Simulation summary

When trigonal Mg$_3$H$_4$O$_5$ (space group P$\bar{3}$m1, trigonal) is calculated with SevenNet-l3i5+D3(BJ) (machine-learned potential), the volume of the conventional unit cell (12 atoms) is 99.06 Å³.

We ran r²SCAN+U+rVV10 on tetragonal K$_4$Fe$_3$Cl$_{12}$ (space group I4/mmm, tetragonal) and found that its unit cell volume is 943.2 Å³ and its number of formula units Z is 2.

We ran r²SCAN+U on LiMn4O8 (space group P212121) and found that its unit cell volume is 546.5 Å³ and its number of atoms in the cell is 52.

We ran MACE-MPA-0 (machine-learned potential) on orthorhombic lead(II) titanate (space group Amm2, orthorhombic) and found that its unit cell volume (Z = 2) is 131.1 Å³ and its volume per atom is 13.11 Å³.